Computed values

According to DFT (r2SCAN), tetragonal LaCuGa3 (space group No. 119) has a nearest-neighbour Ga–Ga distance of 2.52 angstrom, a shortest Cu–Ga bond length of 2.53 angstrom and a shortest La–Ga bond length of 3.26 angstrom.

According to r²SCAN+rVV10, monoclinic Na2PoO2(OH)4 (space group No. 15) has a shortest O–H bond length of 0.99 angstrom, a shortest Po–O bond length of 1.98 angstrom and a shortest Na–O bond length of 2.36 angstrom.

At the DFT (r2SCAN) level, rhombohedral Sc4Ir2Al (space group No. 166) shows a shortest Sc–Ir bond length of 2.71 angstrom and a shortest Sc–Al bond length of 2.88 angstrom.

According to DFT (r2SCAN), tetragonal Zr2FeCoIr2Al2 (space group No. 115) has a shortest Co–Al bond length of 2.69 angstrom, a shortest Fe–Al bond length of 2.69 angstrom, a shortest Ir–Al bond length of 2.69 angstrom, a shortest Zr–Fe bond length of 2.69 angstrom and a shortest Zr–Ir bond length of 2.69 angstrom.

According to DFT (r2SCAN), monoclinic K2Be(SO4)2·2H2O (space group No. 14) has a shortest H–O bond length of 0.98 angstrom, a shortest S–O bond length of 1.46 angstrom, a shortest Be–O bond length of 1.60 angstrom and a shortest K–O bond length of 2.66 angstrom.

At the r²SCAN+U level, franklinite (ZnFe2O4) shows a shortest Zn–O bond length of 1.98 angstrom and a shortest Fe–O bond length of 2.03 angstrom.

At the r²SCAN+U level, CH3CeO7S (space group P43) shows a shortest H–O bond length of 0.97 angstrom, a shortest H–C bond length of 1.10 angstrom, a shortest C–O bond length of 1.26 angstrom, a shortest S–O bond length of 1.47 angstrom and a shortest Ce–O bond length of 2.39 angstrom.

According to DFT (r2SCAN), orthorhombic La3N2Se (space group No. 63) has a shortest La–N bond length of 2.26 angstrom and a shortest La–Se bond length of 3.20 angstrom.

According to r²SCAN+U, monoclinic FeSbF4 (space group No. 12) has a shortest Fe–F bond length of 1.90 angstrom and a shortest Sb–F bond length of 2.04 angstrom.

At the DFT (r2SCAN) level, monoclinic Na2Rh2SnO6 (space group No. 12) shows a shortest Rh–O bond length of 2.05 angstrom, a shortest Sn–O bond length of 2.07 angstrom and a shortest Na–O bond length of 2.34 angstrom.

At the r²SCAN+U level, triclinic NaFeP2O8 (space group No. 2) shows a nearest-neighbour O–O distance of 1.49 angstrom, a shortest P–O bond length of 1.50 angstrom, a shortest Fe–O bond length of 1.96 angstrom and a shortest Na–O bond length of 2.36 angstrom.

At the DFT (r2SCAN) level, VWCrMn (space group F-43m) shows a shortest V–Cr bond length of 2.56 angstrom, a shortest V–Mn bond length of 2.56 angstrom and a shortest W–Cr bond length of 2.56 angstrom.

According to DFT (r2SCAN), hexagonal SrCu6Ga4 (space group No. 187) has a shortest Cu–Ga bond length of 2.47 angstrom and a shortest Sr–Ga bond length of 3.15 angstrom.

At the DFT (r2SCAN) level, hexagonal CaCuAs (space group No. 187) shows a shortest Cu–As bond length of 2.37 angstrom and a shortest Ca–Cu bond length of 3.15 angstrom.

According to DFT (r2SCAN), orthorhombic Sc6PtGa2 (space group No. 71) has a nearest-neighbour Ga–Ga distance of 2.43 angstrom, a shortest Sc–Ga bond length of 2.67 angstrom and a shortest Sc–Pt bond length of 2.82 angstrom.

At the DFT (r2SCAN) level, orthorhombic IrCu5Zn6 (space group No. 65) shows a shortest Cu–Zn bond length of 2.56 angstrom and a shortest Ir–Zn bond length of 2.61 angstrom.

According to r²SCAN+rVV10, NbNi2TeSe2 (space group P21/m) has a shortest Ni–Se bond length of 2.35 angstrom, a shortest Nb–Se bond length of 2.50 angstrom and a shortest Ni–Te bond length of 2.50 angstrom.

At the r²SCAN+rVV10 level, orthorhombic Ba2SiAsP (space group No. 59) shows a shortest Si–As bond length of 2.33 angstrom, a shortest Si–P bond length of 2.38 angstrom and a shortest Ba–P bond length of 3.22 angstrom.

According to DFT (r2SCAN), hexagonal Nb2Co12P7 (space group No. 174) has a shortest Co–P bond length of 2.12 angstrom and a shortest Nb–P bond length of 2.72 angstrom.

According to r²SCAN+U, orthorhombic Ca4Mn2Al2O11 (space group No. 69) has a shortest Al–O bond length of 1.75 angstrom, a shortest Mn–O bond length of 1.77 angstrom and a shortest Ca–O bond length of 2.25 angstrom.

At the DFT (r2SCAN) level, tetragonal HfTiMoAu (space group No. 99) shows a shortest Ti–Mo bond length of 2.72 angstrom, a shortest Hf–Mo bond length of 2.83 angstrom and a shortest Ti–Au bond length of 2.87 angstrom.

According to DFT (r2SCAN), tetragonal YBi(PO4)2 (space group No. 119) has a shortest P–O bond length of 1.54 angstrom, a shortest Y–O bond length of 2.35 angstrom and a shortest Bi–O bond length of 2.38 angstrom.

According to DFT (r2SCAN), orthorhombic LiBaScSe3 (space group No. 63) has a shortest Li–Se bond length of 2.45 angstrom, a shortest Sc–Se bond length of 2.72 angstrom and a shortest Ba–Se bond length of 3.26 angstrom.

According to r²SCAN+U+rVV10, monoclinic MnCrBr6 (space group No. 12) has a shortest Cr–Br bond length of 2.51 angstrom and a shortest Mn–Br bond length of 2.57 angstrom.